Computed values

When Cd(OH)Br [Pnma] is calculated with DFT-r2SCAN, the electron effective mass is 0.30 m₀.
When SrCaTl14 [P-6m2] is calculated with PBEsol, Reuss's bound at 300 K, the PBEsol-calculated K$_{Reuss}$ at 300 K is 30.9 GPa.